Calculated properties

ZnGa$_{2}$O$_{4}$(111)/K$_{3}$Bi(0001) junction
functional: r2SCAN+rVV10
ideal work of separation (W$_{sep}$): 1.71 J/m^2
shortest interfacial contact distance: 2.46 Å
interface dipole potential step ΔV: 0.985 eV

Fe$_{2}$B(101)/CuAu$_{3}$(100) junction
functional: r2SCAN+rVV10
ideal work of separation (W$_{sep}$): 3.28 J/m^2
shortest interfacial contact distance: 2.21 Å
work function difference (film minus the substrate): -0.75 eV

CdTe(110)/InGaSb$_{2}$(100) [zincblende (110)] junction
functional: r2SCAN+rVV10
ideal work of separation (W$_{sep}$): 0.941 J/m^2
shortest interfacial contact distance: 2.77 Å
interface dipole potential step ΔV: 0.0783 eV

Y$_{2}$Si$_{2}$O$_{7}$(110)/AlSb(110) junction
functional: r2SCAN+rVV10
ideal work of separation (W$_{sep}$): 0.748 J/m^2
shortest interfacial contact distance: 1.80 Å
interface dipole potential step ΔV: -1.72 eV

Cu$_{2}$GeSe$_{3}$(010)/Si$_{3}$Ge(112) [diamond structure (110)] junction
functional: r2SCAN+rVV10
ideal work of separation (W$_{sep}$): 2.09 J/m^2
shortest interfacial contact distance: 2.24 Å
interface dipole potential step ΔV: 0.151 eV

MoB$_{2}$(01$\bar{1}$2)/Bi$_{2}$Ru$_{2}$O$_{7}$(111) junction
functional: r2SCAN+rVV10
ideal work of separation (W$_{sep}$): 2.68 J/m^2
shortest interfacial contact distance: 1.41 Å
work function difference (film minus the substrate): -0.601 eV

Im-3m Ra(100) on I4/mmm Ba4As2O(001)
functional: r2SCAN+rVV10
remark: this method failed a lab check: work of separation
ideal work of separation (W$_{sep}$): 0.71 J/m^2

YGa$_{2}$(10$\bar{1}$1)/CdTe(110) junction
functional: r2SCAN+rVV10
remark: this method failed a lab check: work of separation
ideal work of separation (W$_{sep}$): 0.91 J/m^2

tetragonal MoO$_{2}$(101)/Li$_{2}$S(110) junction, fit 2
functional: r2SCAN+rVV10
remark: this method failed a lab check: work of separation
ideal work of separation (W$_{sep}$): 0.941 J/m^2

Pm-3m TlCl(100) on Pnma GeS(001)
functional: r2SCAN+rVV10
ideal work of separation (W$_{sep}$): 0.227 J/m^2
shortest interfacial contact distance: 3.29 Å
interface dipole potential step ΔV: -0.375 eV

P42/mmc PtS(112) on R-3 MgTiO3(01-12)
functional: r2SCAN+rVV10
ideal work of separation (W$_{sep}$): 0.815 J/m^2
shortest interfacial contact distance: 2.10 Å
interface dipole potential step ΔV: 1.56 eV

Ir(001)–In$_{2}$O$_{3}$(01$\bar{1}$2) (corundum type) interface
functional: r2SCAN+rVV10
remark: this method failed a lab check: a work of adhesion's change between two substrates
separation work: 2.26 J/m^2
work of adhesion (lesser of the work of separation and twice the metal surface energy): 2.26 J/m^2
equilibrium wetting angle θ$_{eq}$: 111 °

cubic ZnS(110)/zinc-blende BN(110) junction
functional: r2SCAN+rVV10
ideal work of separation (W$_{sep}$): 0.21 J/m^2
shortest interfacial contact distance: 2.05 Å
interface dipole potential step ΔV: -0.30 eV

I4/mmm In(101) on Pm-3m NdB6(111), fit 2
functional: r2SCAN+rVV10
ideal work of separation (W$_{sep}$): 0.926 J/m^2
shortest interfacial contact distance: 2.44 Å
work function difference (film minus the substrate): -0.118 eV

Fm-3m Au(111) on P2/c InNbO4(110), fit 2
functional: r2SCAN+rVV10
remark: this method failed a lab check: work of separation
ideal work of separation (W$_{sep}$): 0.750 J/m^2

La$_{2}$SiO$_{5}$(100)/AlF$_{3}$(10$\bar{1}$4) junction, fit 2
functional: r2SCAN+rVV10
ideal work of separation (W$_{sep}$): 0.964 J/m^2
shortest interfacial contact distance: 1.80 Å
interface dipole potential step ΔV: -3.14 eV

NdPt$_{2}$(110)/ZnSnO$_{3}$(11$\bar{2}$0) junction
functional: r2SCAN+rVV10
remark: this method failed a lab check: work of separation
ideal work of separation (W$_{sep}$): 2.79 J/m^2

NiTe$_{2}$(0001)/CaAg(001) junction, fit 2
functional: r2SCAN+rVV10
ideal work of separation (W$_{sep}$): 1.50 J/m^2
shortest interfacial contact distance: 2.82 Å
work function difference (film minus the substrate): 1.53 eV

CaF$_{2}$(110)/BaWO$_{4}$(001) junction
functional: r2SCAN+rVV10
ideal work of separation (W$_{sep}$): 0.587 J/m^2
shortest interfacial contact distance: 2.44 Å
interface dipole potential step ΔV: -0.856 eV

SnO$_{2}$(101)/Bi$_{2}$O$_{3}$(010) junction
functional: r2SCAN+rVV10
ideal work of separation (W$_{sep}$): 1.08 J/m^2
shortest interfacial contact distance: 1.97 Å
interface dipole potential step ΔV: 1.37 eV

SrO(100)/La$_{2}$Hf$_{2}$O$_{7}$(110) junction
functional: r2SCAN+rVV10
ideal work of separation (W$_{sep}$): 1.17 J/m^2
shortest interfacial contact distance: 2.09 Å
interface dipole potential step ΔV: -1.15 eV

ZrSi$_{2}$(010)/TiSi$_{2}$(010) [Cmcm] junction, fit 2
functional: r2SCAN+rVV10
ideal work of separation (W$_{sep}$): 4.74 J/m^2
shortest interfacial contact distance: 2.79 Å
work function difference (film minus the substrate): -1.77 eV

Sr$_{3}$SiO$_{5}$(101)/InN(0001)A junction
functional: r2SCAN+rVV10
ideal work of separation (W$_{sep}$): 1.77 J/m^2
shortest interfacial contact distance: 2.07 Å

YPd$_{3}$(100)/NbO(100) junction
functional: r2SCAN+rVV10
ideal work of separation (W$_{sep}$): 4.42 J/m^2
shortest interfacial contact distance: 2.35 Å
work function difference (film minus the substrate): 1.44 eV